Calculated properties

## CuZn(110)–monolayer WSSe (S side down) interface
r²SCAN+rVV10 results
unrelaxed work of separation: 0.560 J/m²

## monolayer PtSe2 on In(001)
r²SCAN+rVV10 results
unrelaxed work of separation: 0.525 J/m²
spacing: 2.90 Å
work function of the contact: 4.07 eV

## PtTe–monolayer MoS2 interface
r²SCAN+rVV10 results
unrelaxed work of separation: 0.340 J/m²
spacing: 3.35 Å
work function of the contact: 4.78 eV
change of vacuum level on adding the sheet: 0.196 eV

## Co(0001)–monolayer BiOCl interface
r²SCAN+rVV10 results
unrelaxed work of separation: 0.489 J/m²
spacing: 2.551 Å
work function of the contact: 5.102 eV
change of vacuum level on adding the sheet: -0.773 eV

## Ru(11-20)–monolayer InSe interface
r²SCAN+rVV10 results
remark: the sheet didn't stay whole
unrelaxed work of separation: 4.05 J/m²
spacing: 1.62 Å
work function of the contact: 4.47 eV
change of vacuum level on adding the sheet: 0.588 eV

## NbS2–monolayer BiOCl interface
r²SCAN+rVV10 results
unrelaxed work of separation: 0.231 J/m²
spacing: 3.22 Å
work function of the contact: 6.28 eV
change of vacuum level on adding the sheet: -0.0712 eV

## V(100)–monolayer WS2 interface
r²SCAN+rVV10 results
remark: the sheet didn't stay whole
unrelaxed work of separation: 2.782 J/m²
spacing: 1.949 Å
work function of the contact: 3.935 eV
change of vacuum level on adding the sheet: 0.676 eV

## Mo(110)–monolayer MoSe2 interface
r²SCAN+rVV10 results
unrelaxed work of separation: 1.53 J/m²
spacing: 2.47 Å
work function of the contact: 4.77 eV
change of vacuum level on adding the sheet: -0.252 eV

## monolayer WSe2 on AuIn2(111)
r²SCAN+rVV10 results
unrelaxed work of separation: 0.394 J/m²
spacing: 3.00 Å
work function of the contact: 4.21 eV
change of vacuum level on adding the sheet: 0.0557 eV

## monolayer WSSe (S side down) on Ni(111)
r²SCAN+rVV10 results
unrelaxed work of separation: 1.21 J/m²
spacing: 2.09 Å
work function of the contact: 5.00 eV
change of vacuum level on adding the sheet: -0.969 eV